[r2SCANh] NdWBO₆ (space group P2₁) (remark: without LO-TO splitting): highest phonon wavenumber at q = 0 (without LO–TO splitting) = 1492 cm-1
[r2SCAN+rVV10 with HSE06 band edges] Y₂BiO₂(001) [I4/mmm]/tungsten trioxide (001) [P4/nmm] contact (remark: this method failed a lab check: a barrier's change between two metals on one substrate): Schottky barrier Φn = -1.07 eV, Schottky barrier Φp = 2.73 eV
[r2SCAN+rVV10] C₁₈H₁₄N₄O₂ (space group P1̄): zz component of the O electric-field-gradient tensor in its principal axis system = -15.2 ×10²¹ V/m², O-site field-gradient asymmetry parameter = 0.31, magnitude of the O quadrupole coupling constant = 9.39 MHz, highest O NQR frequency = 2.77 MHz
[r2SCAN+U shifted to the HSE06 gap] Ra₂CeNbO₆ (space group C2/m): long-wavelength refractive index = 2.04, optical dielectric constant = 4.16, 589 nm refractive index = 2.09, long-wavelength refractive-index anisotropy = 0.005, birefringence at 589 nm = 0.008, direct-transition absorption onset at α = 1 × 10⁴ cm⁻¹ = 4.69 eV
[r²SCAN] Sr₈Ga₁₆S₃₁ (space group P1): V/N = 24 Å^3/atom
[r²SCAN] Sb₂XeF₁₄ (space group P1̄): r2SCAN gap without SOC = 3.12 eV
[HSE] silicon, defect pair of the C interstitial and Ga on a lattice site (remark: the host may rearrange around Ga_Si–C_i(+1)): binding energy (Ga_Si⁻¹ + Cᵢ⁺¹ + h⁺ → (Ga_Si-Cᵢ)⁺¹, isolated defects minus complex) = 1.23 eV
[r²SCAN] BaLa₂Ti₃O₁₀ (space group Cmcm): max. EO coefficient rij = 0.00 pm/V, largest EO figure of merit n³r = 0.00 pm/V, maximum n³r/ε with ε along the applied field = 0.00 pm/V
[HSE] double perovskite LiNd₂IrO₆: optical dielectric constant = 5.20, optical index n = 2.28, birefringence δ = 0.135, sub-bandgap reflectance = 0.152, electronic polarizability = 16.8 Å³ per formula unit
[r2SCAN+rVV10] NaYMgCl₆ (space group P3̄1c): average Bader volume per Na atom = 9.5 Å3, average Bader volume per Y atom = 13.8 Å3, average Bader volume per Mg atom = 5.5 Å3, average Bader volume per Cl atom = 32.6 Å3
[r2SCAN+rVV10] Ta₂WSi₆(109) slab (space group I4/mmm): surface formation energy = 2.5 J m-2
[revPBE+D3] CrSi (space group P213): net magnetic moment μ = 0.0 Bohr magnetons per atom
[r2SCAN+SOC] AgZnF3 (space group R-3c), electrons: (S²σ/τ)_max at T = 300 K = 2.7 ×10¹⁰ W/(m K² s), (S²σ/τ)_max at T = 600 K = 7.7 ×10¹⁰ W/(m K² s), (S²σ/τ)_max at T = 900 K = 14 ×10¹⁰ W/(m K² s)
[r2SCAN+U] WP₂O₇ (space group Pa3̄): average Bader volume per W atom = 11.2 Å3, average Bader volume per P atom = 2.7 Å3, average Bader volume per O atom = 17.0 Å3
[r²SCAN] strontium peroxide (space group P4₂/mnm): energy spacing of the two uppermost valence bands = 0.00 eV
[r²SCAN] YAu₂(SO₄)₄ (space group C2/m), at 300 K: cutoff frequency for 50% of the phonon heat transport = 47 cm-1, cutoff frequency for 90% of the phonon heat transport = 213 cm-1
[r²SCAN] YMg2Cu2 (space group P21/m): interband imaginary permittivity ε″ at 0.5 eV = 80, interband imaginary permittivity ε″ at 0.75 eV = 43, interband imaginary permittivity ε″ at 1 eV = 28, interband imaginary permittivity ε″ at 1.25 eV = 22, interband imaginary permittivity ε″ at 1.5 eV = 22, interband imaginary permittivity ε″ at 2 eV = 16
[HSE] Na₂Pr₄O₂Cl₉ (space group P2₁/m) (remark: 4f levels left out): computed minimum direct band gap = 1.31 eV
[r2SCAN+rVV10] BaSiP₂ (space group C2/c): vibrational free energy at 50 K = 43 meV/atom, vibrational free energy at 100 K = 40 meV/atom, vibrational free energy at 200 K = 23 meV/atom, vibrational free energy at 298 K = -3 meV/atom, vibrational free energy at 600 K = -124 meV/atom, vibrational free energy at 1000 K = -341 meV/atom
[SevenNet-0 (machine-learned potential)] Mg₂Ni₃As (space group R3̄m): softest optical mode frequency at q = 0 (negative if unstable) = 91.62 cm-1
[HSE06+SOC] barium peroxide (space group C2/c), p-type carriers: Seebeck coefficient at 900 K and a carrier concentration of 1e+18 cm⁻³ = 890 uV/K, Seebeck coefficient at 900 K and a carrier concentration of 1e+19 cm⁻³ = 692 uV/K, Seebeck coefficient at 900 K and a carrier concentration of 1e+20 cm⁻³ = 494 uV/K, Seebeck coefficient at 900 K and a carrier concentration of 1e+21 cm⁻³ = 297 uV/K
[HISS] Na₂HgSiS₄ (space group I4̄2m), -1.5% uniaxial strain along [110]: softest optical mode frequency at q = 0 (negative if unstable) = 50.07 cm-1
[r²SCAN] La2H5 (space group I41/amd): interband ε2 averaged over 800–2500 nm = 4.6
[vdW-DF3-opt2] IrRhZnAl (space group F-43m), (110) surface, 10.5 Å film: density of states within about 0.2 eV of the Fermi energy = 0.415 states/eV per atom